With DFT-r2SCAN, we obtain for NpOS [P4/nmm] a sunlight absorbed by an opaque piece of 69 %, a daylight through a 10 nm film of 52 % and a mean interband ε2 from 800 to 2500 nm of 5.3.
Calculations on potassium copper telluride (K$_2$Cu$_2$Te$_5$) [Cmcm] with r2SCAN+rVV10 yield a sunlight absorbed by an opaque piece of 66 %, a daylight through a 10 nm film of 39 %, a width of hyperbolic range of 0.00 eV and a mean interband ε2 from 800 to 2500 nm of 7.9.
Calculations on strontium aluminum silicide (SrAl$_2$Si$_2$) [P6$_3$/mmc] with DFT-r2SCAN yield a sunlight absorbed by an opaque piece of 58 %, a daylight through a 10 nm film of 29 %, a width of hyperbolic range of 0.00 eV and a mean interband ε2 from 800 to 2500 nm of 3.7.
Calculations on Ag2SnSe2 [C2/c] with r2SCAN+rVV10 yield a sunlight absorbed by an opaque piece of 53 %, a daylight through a 10 nm film of 21 %, a width of hyperbolic range of 0.00 eV and a mean interband ε2 from 800 to 2500 nm of 6.8.
With DFT-r2SCAN, we obtain for neodymium gold antimonide (NdAuSb) [P6$_3$/mmc] a sunlight absorbed by an opaque piece of 48 %, a daylight through a 10 nm film of 20 %, a width of hyperbolic range of 0.00 eV and a mean interband ε2 from 800 to 2500 nm of 22.
Calculations on europium iron phosphide (EuFe$_2$P$_2$) [I4/mmm] with DFT-r2SCAN yield a sunlight absorbed by an opaque piece of 49 %, a daylight through a 10 nm film of 26 % and a mean interband ε2 from 800 to 2500 nm of 29.
With r2SCAN+rVV10, we obtain for silver indium sulfide (AgInS$_2$) [P3m1] a sunlight absorbed by an opaque piece of 79 %, a daylight through a 10 nm film of 77 %, a width of hyperbolic range of 0.00 eV and a mean interband ε2 from 800 to 2500 nm of 2.3.
With r2SCAN+rVV10, we obtain for intermetallic Ba$_3$Pd$_2$Bi$_4$ [C2/m] a sunlight absorbed by an opaque piece of 55 %, a daylight through a 10 nm film of 30 %, a width of hyperbolic range of 0.00 eV and a mean interband ε2 from 800 to 2500 nm of 15.